Computed values

## KTcP2O8 (No. 148)
r2SCAN meta-GGA results
cell volume (hexagonal axes): 501.1 Å³
number of formula units Z: 3

## In2NiZr6 (No. 189)
DFT (PBEsol) results
volume of the unit cell (Z = 1): 187.7 Å³